Simulation summary

compound  symmetry  case  method  result
orthorhombic Sc3As2Se  Pmmn  spin-orbit: if heavy  phonons alone in r2SCAN, at 300 K  ρ_ph(300 K) from r2SCAN with any SOC correction 22.42 μΩ cm; electron mean free path λ at 300 K (r2SCAN, with any SOC correction) 9.9 nm
Ir (iridium)  -  spin-orbit: if heavy  the Boltzmann equation for a metal (on r2SCAN's electron-phonon coupling, with PBEsol's spin-orbit correction)  ρ_ph(300 K) from r2SCAN with any SOC correction 5.40 μΩ cm; lowest principal value of ρ_e-ph at 300 K from r2SCAN with any correction for spin-orbit interaction 5.40 μΩ cm; ρ_max/ρ_min over directions (r2SCAN, SOC-corrected where applicable) 1.00; electron mean free path λ at 300 K (r2SCAN, with any SOC correction) 7.8 nm; Drude scattering time τ at 300 K 8.9 fs; electrical resistivity of a square nanowire 8 nm wide at 300 K (r2SCAN, with any SOC correction) 11.0 μΩ cm